First-principles data

Compound	Space group	Theory	Remark	Result
tetragonal LaHf₂Ir₂ intermetallic	I4/mmm, no. 139	r²SCAN	-	total magnetic moment 0.00 μB per formula unit
Mn3Co4Ga	P4/mmm	GGA-PBEsol	-	total spin moment per formula unit 12.11 μB
orthorhombic RbLiCl₂ (rubidium lithium chloride)	Cmcm, no. 63	r²SCAN	-	magnetic moment per formula unit 0.00 μB
trigonal Sn₃Sb₅ (tin antimonide)	P3̄m1, no. 164	r²SCAN	-	total magnetic moment 0.00 μB per formula unit
monoclinic LaN₂O₄SrTaTi	P2₁, no. 4	HSE	-	net magnetic moment 0.00 μB per formula unit
rhombohedral TlUF₆ (thallium uranium fluoride)	R3̄, no. 148	HISS	another spin order may be lower	magnetic moment 1.00 μB/formula unit
L12 Pt₃V	-	GGA-PBE	-	net magnetisation per formula unit 1.23 μ_B
monoclinic CdMnSe₂ (cadmium manganese selenide)	Cm, no. 8	HSE	-	total magnetic moment per formula unit 0.00 μB
rhombohedral CoTe₂ (cobalt telluride)	R3̄m, no. 166	r2SCAN+rVV10	-	magnetic moment per formula unit 0.00 μB
rhombohedral Ni₁₅Zn₁₂Al₂As₂ (nickel zinc aluminum arsenide)	R3̄m, no. 166	r²SCAN	the magnetic order is undecided	total magnetic moment 1.61 μB/formula unit
monoclinic BGa₂MnTiY₂	Cm, no. 8	r²SCAN	another spin order may be lower	magnetic moment per formula unit 2.93 μB
tetragonal ZnBe₃₁O₃₂ (zinc beryllium oxide)	P4̄m2, no. 115	r²SCAN	-	magnetic moment per formula unit 0.00 μB
rhombohedral CuCrSe₂ (copper chromium selenide)	R3m, no. 160	LDA	other calculations of this phase find no net moment	magnetic moment 3.00 μB per formula unit
BaLaMnF7	P21/c	HSE	the magnetic order is undecided	net moment per formula unit 5.0 μB
trigonal BiAlRhO₆ (bismuth aluminum rhodium oxide)	P3̄1c, no. 163	r²SCAN	-	net moment per formula unit 1.01 μB
CaThNb2O8	I-4	r²SCAN	-	total spin moment 0.00 μB per formula unit
tetragonal ZnRhCo₂C (zinc rhodium cobalt carbide)	P4/mmm, no. 123	GGA-PBEsol	another spin order may be lower	magnetic moment 1.01 μB per formula unit
tetragonal LaFe₂Ga₂ intermetallic	I4/mmm, no. 139	r²SCAN	-	net magnetisation per formula unit 4.90 μ_B
rhombohedral PTe₂Ti₂	R3̄m, no. 166	r2SCAN+D4	-	total spin moment 0.00 μB/formula unit
monoclinic Hg₂ZnSe₃ (mercury zinc selenide)	Cc, no. 9	HSE	-	magnetic moment 0.00 μB per formula unit
tetragonal ThFe₄P₂ (thorium iron phosphide)	P4₂/mnm, no. 136	r²SCAN	-	total spin moment per formula unit 9.72 μB
tetragonal AlBLi₂S₄	I4̄, no. 82	r2SCANh	-	M_tot 0.00 μB per formula unit
orthorhombic Li₃Mg₃PPd₃Si₂	Imm2, no. 44	r²SCAN	-	total spin moment 0.00 μB/formula unit
orthorhombic Mg₂MnRuAs₂ (magnesium manganese ruthenium arsenide)	Ibam, no. 72	r²SCAN	-	net magnetic moment 0.00 μB/formula unit